| Crystal | Space group | Theory | Result |
|---|---|---|---|
| Pd5Cu4 | I4/mmm | PBEsol | cell volume V 238.4 Å³; number of formula units Z 2 |
| Al₂W₃TiC₂ | P3m1, No. 156 | PBEsol | cell volume V 104.8 Å³; number of atoms in the cell 8 |